At the r2SCAN+rVV10 level, Al2EuSe4 (Cccm) shows an average on-site force constant of Eu of 57 N/m, an average on-site force constant of Al of 176 N/m and an average on-site force constant of Se of 126 N/m.